Computed values

InB4NP4 (R3m); GFN1-xTB (tight binding); volume of the unit cell (hexagonal axes) 385.8 Å³; number of atoms in the cell 30; volume per atom 12.86 Å³